* hexagonal BiY4N3 [P6_3/mmc]: DFT-r2SCAN (remark: metallic, and in good metals electrons carry most of the heat) bulk/shear modulus ratio 1.77, longitudinal sound velocity v_L 5.54 km s⁻¹, shear wave velocity 3.15 km s⁻¹, average elastic wave velocity v_m 3.50 km s⁻¹, Debye characteristic temperature 399 K, minimum phonon thermal conductivity 0.96 W/(m·K)
* monoclinic CrAgSrTe3 [P2_1/m]: r²SCAN+rVV10 bulk/shear modulus ratio 2.32, longitudinal sound velocity v_L 3.22 km s⁻¹, shear wave velocity 1.68 km s⁻¹, average elastic wave velocity v_m 1.88 km s⁻¹, Debye characteristic temperature 186 K, minimum phonon thermal conductivity 0.40 W/(m·K)
* monoclinic BiY6As2Te3 [C2/m]: r²SCAN+rVV10 (remark: metallic, and in good metals electrons carry most of the heat) bulk/shear modulus ratio 1.61, longitudinal sound velocity v_L 4.47 km s⁻¹, shear wave velocity 2.60 km s⁻¹, average elastic wave velocity v_m 2.89 km s⁻¹, Debye characteristic temperature 284 K, minimum phonon thermal conductivity 0.59 W/(m·K)
* tetragonal Bi9La2Ca [P4/mmm]: r²SCAN+rVV10 (remark: metallic, and in good metals electrons carry most of the heat) bulk/shear modulus ratio 4.02, longitudinal sound velocity v_L 2.74 km s⁻¹, shear wave velocity 1.18 km s⁻¹, average elastic wave velocity v_m 1.34 km s⁻¹, Debye characteristic temperature 127 K, minimum phonon thermal conductivity 0.29 W/(m·K)